Calculated properties

Zr3HfC2N2 [Cm, monoclinic] by PBE → formation energy -1.4 eV/atom
InPd2Sc [Fm-3m, cubic] by a learned potential, harmonic, on a structure that the potential relaxed and DFT didn't → lowest optical phonon at Γ (negative if imaginary) by a learned potential 99 cm⁻¹, highest phonon at Γ without the LO shift by a learned potential 225 cm⁻¹, lowest phonon among the waves that double the cell (negative if imaginary) by a learned potential 66 cm⁻¹, most imaginary phonon (negative, or 0 if there is none) by a learned potential 0 cm⁻¹, top of the phonon spectrum by a learned potential 241 cm⁻¹, mean phonon frequency by a learned potential 135 cm⁻¹
Fe2MnN [I4/mmm, tetragonal], transition: Curie by PBE force theorem → Curie-Weiss temperature by the force theorem 527 K, magnon bandwidth by the force theorem 631 meV, spin-wave stiffness by the force theorem 1813 meV Å²
FeCuF5 [P-1, triclinic] by r2SCAN → net magnetic moment 0.0 μB/atom
SnGe4STe4 [R3m, rhombohedral] by r2SCAN → calculated band gap 0.8 eV
Pt [Fm-3m], -3% biaxial strain in the (001) plane by SevenNet-l3i5 (machine-learned potential) → energy relative to the unstrained cell 19.45 meV/atom, mean in-plane stress, positive in tension -7.161 GPa
In2HgTe4 [I-42m, tetragonal] by r2SCAN → density 6.19 g/cm³, energy above competing phases -23 meV/atom, cohesive energy 2.46 eV/atom; vs lab value: In2HgTe4 (defect chalcopyrite, I-4): density 6.34 g/cm³ (298 K)
AlB2-type YB2 by rSCAN → density of states within about 0.2 eV of the Fermi level 0.286 states/eV per atom, mean Fermi velocity 6.507 10⁵ m/s
Zn7Mg [P-6m2, hexagonal] by PBEsol → formation energy 0.0 eV/atom
SrYAl2Si2 [P63/mmc] by r2SCAN → formation energy -0.5 eV/atom
LaCaAs [I4/mmm, tetragonal] by r2SCAN+rVV10 → largest atomic moment 0.09 μB, magnetisation 0.00 T, size of the spin polarisation at Fermi level 0.0 %, lead of parallel spins over the best other order -31 meV per magnetic atom
alpha-B [R-3m], -0.8% biaxial strain in the (10-10) plane by LDA → calculated smallest direct gap 1.738 eV; vs lab value: B (amorphous): smallest direct gap 1.38 eV (film, from spectral dependence of imaginary permittivity, optical constants)
NaAgBr2 [R-3m] by HSE06 → calculated least direct gap 3.70 eV
Zr2HfC [P63/mmc], on the lattice of Zr2RuC by PBE → density of states within about 0.2 eV of the Fermi level 0.393 states/eV per atom
GeSi3 [P-4m2, tetragonal], -2.4% biaxial strain in the (001) plane by PBEsol → shear modulus (Hill average) 56.30 GPa, Young's modulus (Hill average) 142.0 GPa, elastic constant C11 185.0 GPa, elastic constant C12 42.71 GPa, elastic constant C13 67.01 GPa, elastic constant C33 169.0 GPa
Pd2PtGa6 [P-3m1] by r2SCAN → density 8.80 g/cm³, energy above competing phases 15 meV/atom, cohesive energy 3.94 eV/atom, states at Fermi level 0.35 per eV per atom
OsMgSi [P4/nmm, tetragonal] by PBEsol → phonon-limited resistivity at 300 K 23 μΩ cm
osarsite (OsAsS) by PBEsol → volume 16 Å³/atom
CdBi2Se [R-3m] by r2SCAN+rVV10 → volume 32 Å³/atom
ZnMgF4 [P21/c, monoclinic] by r2SCAN → bulk modulus 110 GPa
SnGe4Pb [I-4m2, tetragonal] by PBEsol → volume 28 Å³/atom
W3Cr [Fm-3m, cubic] by PBEsol → bulk modulus 309 GPa
MoTiN2 [P63/mmc, hexagonal] by r2SCAN → formation energy -1.0 eV/atom
CdCuZr2 [Fm-3m, cubic] by PBE → density 7.52 g/cm³, energy above competing phases 131 meV/atom, cohesive energy 4.18 eV/atom, states at Fermi level 1.49 per eV per atom